Simulation summary

Formula	Symmetry	Functional	Remark	Total spin moment per formula unit [μB]
La3Ga5SiO14	P3	DFT-r2SCAN	-	0.00
rhombohedral CaSb<sub>2</sub>RuO<sub>6</sub>	R3	DFT-HSE06	doubtful; another spin order may be lower	2.0
Li2ZnSiO4	Pc	DFT-PBE	-	0.00
orthorhombic LaAl<sub>2</sub>	Imma	DFT-r2SCAN	-	0.00
orthorhombic DyMnOs	Cmcm	DFT-r2SCAN	4f moments left out	0.00
Cs2SrV4O12	P4/mmm	r2SCAN+rVV10	-	0.00
GdScSi	I4/mmm	DFT-HSE06	-	7.95
NaSmW2O8	I-4	DFT-r2SCAN	4f moments left out	0.00
wilkmanite (Ni3Se4)	C2/m	DFT-r2SCAN	-	0.39
tetragonal Ca<sub>2</sub>VTaO<sub>6</sub>	P4/mmm	DFT-r2SCAN	another spin order may be lower	2.0
C12TeF10	P21	r2SCAN+rVV10	-	0.00
tetragonal BaCaSrFeO<sub>6</sub>	I-4	vdW-DF-cx+SOC	doubtful: the run may have ended in a false, metastable or unconverged electronic or spin state; another spin order may be lower	2.06